Task: estimate the r²SCAN result for AlInYLa [#216].
Answer: reflection dip wavelength λ_dip 480 nm and R_min at the reflectivity dip 60 %

Q: What does r²SCAN give for CoAuAl2 [P4/mmm]?
A: The reflection dip wavelength λ_dip is 520 nm and the R_min at the reflectivity dip is 50 %.

Q: What does r²SCAN give for Cu2RhTa [#119]?
A: The reflection dip wavelength λ_dip is 420 nm and the R_min at the reflectivity dip is 47 %.

Q: What does r²SCAN give for MgZrIrPd [F-43m]?
A: The reflection dip wavelength λ_dip is 520 nm and the R_min at the reflectivity dip is 38 %.